{"formula": "trigonal MgTiTe", "sg": "P3m1", "xc": "r²SCAN+rVV10", "cell volume [Å³]": 2194, "number of atoms in the cell": 78, "volume per atom [Å³]": 28.13}
{"formula": "monoclinic ordered ZnSi0.75Ge0.25As2", "sg": "C2", "xc": "SevenNet-l3i5 (machine-learned potential)", "cell volume (32 atoms) [Å³]": 729.5, "volume per atom [Å³]": 22.80}
{"formula": "trigonal Zr2SnS2Se4", "sg": "P3m1", "xc": "r²SCAN+D3(BJ)-ATM", "cell volume [Å³]": 224.5, "number of atoms in the cell": 9, "volume per atom [Å³]": 24.94}
{"formula": "trigonal Ir3Zn2Si", "sg": "P-3m1", "xc": "r2SCAN", "cell volume (6 atoms) [Å³]": 79.14, "volume per atom [Å³]": 13.19}